Within SevenNet-0 (machine-learned potential), orthorhombic CoAuSn8 (space group C222, #21) is found to have a unit cell volume of 492.1 Å³, a number of formula units Z of 2 and a volume per atom of 24.60 Å³.

SrHf2CoP4 (space group P2/m) was studied in r²SCAN, where its unit cell volume (16 atoms) equals 314.7 Å³.